Computed values

According to DFT (PBEsol), HfSc5Rh4In6 (Amm2) (remark: doubtful) has an alloy formation enthalpy from the P-62m parent compounds Hf3Rh2In3 and Sc3Rh2In3 of -3.091 meV per atom.